1L PtTe₂/Pt (110) interface by r²SCAN+rVV10 => ideal work of separation (unrelaxed) 2.195 J m⁻², vertical separation dz at the interface 2.109 Å, work function Φ of the contact 5.409 eV, sheet-induced vacuum level shift -0.666 eV
1L Bi₂Se₃/Mg (0001) interface by r²SCAN+rVV10 (remark: the sheet didn't stay whole) => ideal work of separation (unrelaxed) 1.84 J m⁻², vertical separation dz at the interface 2.19 Å, work function Φ of the contact 3.85 eV, sheet-induced vacuum level shift 0.838 eV
1L MoTe₂/Sc (0001) interface by r²SCAN+rVV10 => ideal work of separation (unrelaxed) 1.55 J m⁻², vertical separation dz at the interface 2.57 Å, work function Φ of the contact 3.48 eV, sheet-induced vacuum level shift 0.744 eV
1L GeS/Ta (110) interface by r²SCAN+rVV10 (remark: the sheet didn't stay whole) => ideal work of separation (unrelaxed) 5.231 J m⁻², vertical separation dz at the interface 2.156 Å, work function Φ of the contact 4.994 eV, sheet-induced vacuum level shift -0.243 eV
1L phosphorene/Pt (100) interface by r²SCAN+rVV10 (remark: the sheet didn't stay whole) => ideal work of separation (unrelaxed) 3.23 J m⁻², vertical separation dz at the interface 2.03 Å, work function Φ of the contact 5.81 eV, sheet-induced vacuum level shift -1.43 eV
1L MoSi₂N₄/1T-TaSe₂ interface by r²SCAN+rVV10 => ideal work of separation (unrelaxed) 0.306 J m⁻², vertical separation dz at the interface 3.359 Å, work function Φ of the contact 4.823 eV
1L WSe₂/Pd (110) interface by r²SCAN+rVV10 => ideal work of separation (unrelaxed) 1.40 J m⁻², vertical separation dz at the interface 2.30 Å, work function Φ of the contact 4.77 eV
1L MoTe₂/Ni (110) interface by r²SCAN+rVV10 => ideal work of separation (unrelaxed) 1.54 J m⁻², vertical separation dz at the interface 2.13 Å, work function Φ of the contact 4.39 eV, sheet-induced vacuum level shift -0.0507 eV
1L PtTe₂/Ir (111) interface by r²SCAN+rVV10 => ideal work of separation (unrelaxed) 1.88 J m⁻², vertical separation dz at the interface 2.43 Å, work function Φ of the contact 5.62 eV, sheet-induced vacuum level shift -0.866 eV
1L phosphorene/Td-MoTe₂ interface by r²SCAN+rVV10 => ideal work of separation (unrelaxed) 0.298 J m⁻², vertical separation dz at the interface 3.41 Å, work function Φ of the contact 4.75 eV, sheet-induced vacuum level shift 0.127 eV
1L h-BN/Cu₃Au (111) interface by r²SCAN+rVV10 => ideal work of separation (unrelaxed) 0.404 J m⁻², vertical separation dz at the interface 3.341 Å, work function Φ of the contact 5.043 eV, sheet-induced vacuum level shift -0.765 eV
1L TiS₃/Ti (11-20) interface by r²SCAN+rVV10 (remark: the sheet didn't stay whole) => ideal work of separation (unrelaxed) 6.414 J m⁻², vertical separation dz at the interface 1.558 Å, work function Φ of the contact 3.263 eV, sheet-induced vacuum level shift 1.566 eV
1L MoSe₂/NbC (100) interface by r²SCAN+rVV10 => ideal work of separation (unrelaxed) 0.591 J m⁻², vertical separation dz at the interface 3.108 Å, work function Φ of the contact 3.730 eV, sheet-induced vacuum level shift 0.398 eV
1L HfS₂/Ga (010) interface by r²SCAN+rVV10 => ideal work of separation (unrelaxed) 0.540 J m⁻², vertical separation dz at the interface 2.43 Å, work function Φ of the contact 4.81 eV, sheet-induced vacuum level shift 0.245 eV
1L BiOI/Mg (10-10) interface by r²SCAN+rVV10 => ideal work of separation (unrelaxed) 0.345 J m⁻², vertical separation dz at the interface 2.987 Å, work function Φ of the contact 3.642 eV, sheet-induced vacuum level shift 0.412 eV
1L SnS₂/VS₂ interface by r²SCAN+rVV10 => ideal work of separation (unrelaxed) 0.247 J m⁻², vertical separation dz at the interface 3.33 Å, work function Φ of the contact 5.681 eV, sheet-induced vacuum level shift -0.120 eV
1L GaSe/Ta (110) interface by r²SCAN+rVV10 (remark: the sheet didn't stay whole) => ideal work of separation (unrelaxed) 4.773 J m⁻², vertical separation dz at the interface 1.92 Å, work function Φ of the contact 4.976 eV, sheet-induced vacuum level shift 0.095 eV
monolayer HfSe2 on Au(110) by r²SCAN+rVV10 => ideal work of separation (unrelaxed) 0.720 J m⁻², vertical separation dz at the interface 2.51 Å, work function Φ of the contact 5.02 eV, sheet-induced vacuum level shift -0.129 eV
1L antimonene/TiC (100) interface by r²SCAN+rVV10 => ideal work of separation (unrelaxed) 0.574 J m⁻², vertical separation dz at the interface 2.81 Å, work function Φ of the contact 4.63 eV, sheet-induced vacuum level shift -0.329 eV
1L PdSe₂/As (0001) interface by r²SCAN+rVV10 => ideal work of separation (unrelaxed) 0.304 J m⁻², vertical separation dz at the interface 3.01 Å, work function Φ of the contact 4.55 eV, sheet-induced vacuum level shift 0.0754 eV